{"compound": "ScPd5P", "space_group": "P4/mmm", "method": "r2SCAN", "Sc 3d PDOS at EF (states/eV/Sc atom)": 0.12, "Pd 4d PDOS at EF (states/eV/Pd atom)": 0.16, "P 3p PDOS at EF (states/eV/P atom)": 0.40}
{"compound": "C11H16N4O5", "space_group": "P2_1", "method": "r2SCAN+rVV10", "distance to the convex hull [meV per atom]": 143, "cohesion energy [eV per atom]": 4.74, "density [g/cm3]": 1.50}
{"compound": "Al2Ge2O7", "space_group": "C2/c", "method": "HSE06", "computed min. direct gap [eV]": 5.61, "density [g/cm3]": 4.07, "energy above the convex hull of competing phases [meV per atom]": 12}
{"compound": "Ca2Pd6Be", "space_group": "Fm-3m", "method": "isotropic Eliashberg theory in r2SCAN", "Tc from the isotropic Eliashberg equations using r2SCAN with any SOC correction applied [K]": 0.0}
{"compound": "LiSrAgSiS4", "space_group": "I-4", "system": "carriers: holes, per-atom: 0.1", "method": "PBEsol", "superconducting critical temperature Tc at a hole concentration of 0.1 per atom [K]": 2.9, "superconducting critical temperature Tc at a hole doping of 0.1 per atom (anisotropic theory) [K]": 3.5, "electron-phonon coupling constant λ at a doping of 0.1 holes per atom": 0.65, "logarithmic average phonon frequency ω_log at 0.1 holes per atom [meV]": 10.0}
{"compound": "B4 MgSe", "method": "PBEsol", "εs": 7}
{"compound": "Ge5Si3C6", "space_group": "Cm", "method": "PBEsol", "lowest optical-branch frequency at the BZ center (negative for an imaginary mode) [cm-1]": 90.13}
{"compound": "Y4Sb2AsTe", "space_group": "P2/m", "method": "r2SCAN+rVV10", "second-order elastic constant C11 [GPa]": 128, "second-order elastic constant C12 [GPa]": 35.1, "second-order elastic constant C13 [GPa]": 49.4, "second-order elastic constant C22 [GPa]": 128, "second-order elastic constant C23 [GPa]": 49.9, "second-order elastic constant C33 [GPa]": 113}
{"compound": "HfTiFe4", "space_group": "P-3m1", "method": "r2SCAN", "computed band-gap energy (incl. SOC) [eV]": 0.00}
{"compound": "Ti4SbAsN2", "space_group": "P-6m2", "method": "r2SCAN", "Bader volume averaged over Ti sites [Å^3]": 9.4, "Bader volume averaged over Sb sites [Å^3]": 25.6, "Bader volume averaged over As sites [Å^3]": 21.4, "Bader volume averaged over N sites [Å^3]": 12.3}
{"compound": "Ti2Ta3Si4", "space_group": "P2_1/c", "method": "r2SCAN", "shortest Si–Si distance [Å]": 2.39, "distance between the nearest tantalum and silicon atoms [Å]": 2.51, "distance between the nearest titanium and silicon atoms [Å]": 2.64}
{"compound": "Ag2CdSiSe4", "space_group": "I-42m", "method": "HSE06 + SOC", "intrinsic electrical conductivity in the a direction divided by the relaxation time at 900 K [×10¹⁸ per Ω m s]": 0.0015, "c-axis electrical conductivity per relaxation time σ/τ of the undoped material at 900 K [×10¹⁸ per Ω m s]": 0.0012}
{"compound": "Se4O9", "space_group": "R-3", "system": "ε_biax = -3% in the (0001) plane", "method": "rVV10", "volume [Å3/atom]": 12}
{"compound": "Ruddlesden–Popper SrDy2Al2O7", "method": "r2SCAN shifted to the HSE06 gap", "n(E ⊥ c) at 589 nm": 1.92, "n (E ∥ c, λ = 589 nm)": 1.94}
{"compound": "Sc8Si5C", "space_group": "I-4", "method": "PBEsol", "ΔHf [eV per atom]": -0.7}
{"compound": "NaVMoO6", "space_group": "P1", "method": "r2SCAN+rVV10", "density [g/cm3]": 4.13, "energy above the convex hull of competing phases [meV per atom]": 58, "cohesion energy [eV per atom]": 5.53}